{"formula": "CaCu5-type LaNi5", "sg": "P6/mmm", "xc": "r2SCANh", "unit cell volume [Å³]": 84.00, "number of atoms in the cell": 6}
{"formula": "AlVC2", "sg": "#186", "xc": "DFT-PBEsol", "unit cell volume [Å³]": 92.00, "number of formula units Z": 2}
{"formula": "ZrHfSiN", "sg": "R3m", "xc": "DFT-PBEsol", "unit cell volume (hexagonal axes) [Å³]": 179.8, "number of atoms in the cell": 12, "volume per atom [Å³]": 14.98}
{"formula": "NaCaIn4N4", "sg": "#10", "xc": "r2SCAN+rVV10", "unit cell volume [Å³]": 161.6, "number of formula units Z": 1, "volume per atom [Å³]": 16.16}